Simulation summary

## tetragonal MgZr2Mo (space group P4/mmm, tetragonal), under uniaxial strain of +1.5% in the [001] direction
r2SCAN+rVV10 results
DOS within ~0.2 eV of E_F: 0.905 states/eV per atom
⟨v_F⟩: 3.293 10⁵ m/s
strain energy per atom: 0.745 meV atom⁻¹
uniaxial stress (tension positive): 0.775 GPa

## monoclinic HgInPb (space group C2/m, monoclinic)
PBEsol+D3(BJ) results
DOS within ~0.2 eV of E_F: 0.450 states/eV per atom

## HgO (space group R3m), on the lattice of CdO
DFT-r2SCAN results
DOS within ~0.2 eV of E_F: 0.084 states/eV per atom

## tetragonal CaGd2InS (space group P4/mmm, tetragonal)
DFT-HSE06 results
remark: not the ground state
DOS within ~0.2 eV of E_F: 0.308 states/eV per atom
spin polarisation near the Fermi level: 37.70 %
isotropic shear modulus μ (Hill approximation): 34.10 GPa
Young's modulus (Voigt–Reuss–Hill average): 84.71 GPa
elastic tensor component C11: 148.6 GPa
elastic tensor component C12: 15.55 GPa

## Sc6AlSn (space group P4/mmm)
DFT-PBEsol results
DOS within ~0.2 eV of E_F: 1.641 states/eV per atom

## hexagonal InYAl (space group P-62m, hexagonal), same cell size and shape as InYZn
DFT-PBEsol results
DOS within ~0.2 eV of E_F: 0.587 states/eV per atom

## theta-TaN
optB88-vdW results
DOS within ~0.2 eV of E_F: 0.031 states/eV per atom

## rhombohedral ordered Zr0.25Ti0.75Te2 (space group R-3m, rhombohedral), 2D form, 1L nanosheet
mTASK results
remark: doubtful
DOS within ~0.2 eV of E_F: 0.207 states/eV per atom

## hcp Pd (space group P63/mmc, hexagonal)
LAK results
DOS within ~0.2 eV of E_F: 2.434 states/eV per atom
⟨v_F⟩: 2.309 10⁵ m/s
structural energy difference ΔE relative to the bcc phase: -0.060 meV atom⁻¹

## orthorhombic Cs4TlSb3 (space group Pmm2, orthorhombic), same cell size and shape as Cs4TlBi3
SG4 results
DOS within ~0.2 eV of E_F: 0.394 states/eV per atom

## trigonal Ga3AsSb2 (space group P-3m1, trigonal), same cell size and shape as In3AsSb2
DFT-PBEsol results
DOS within ~0.2 eV of E_F: 0.564 states/eV per atom

## cubic Ba2TiFeO6 (space group Fm-3m, cubic)
DFT-PBEsol results
DOS within ~0.2 eV of E_F: 0.359 states/eV per atom
spin polarisation near the Fermi level: -90.49 %
maximum local spin moment: 1.601 μB

## tetragonal Sr2IrPt3In4 (space group P-4m2, tetragonal), same cell size and shape as Sr2IrPt3Al4
DFT-r2SCAN results
remark: doubtful
DOS within ~0.2 eV of E_F: 0.365 states/eV per atom

## monoclinic Sc4SnAsTe2 (space group P2/m, monoclinic)
DFT (LDA) results
DOS within ~0.2 eV of E_F: 0.390 states/eV per atom

## W2C (space group P-31m)
DFT-r2SCAN results
DOS within ~0.2 eV of E_F: 0.549 states/eV per atom

## MoO2I2 (space group C2/c), at 6 GPa
r2SCAN+rVV10 results
DOS within ~0.2 eV of E_F: 0.121 states/eV per atom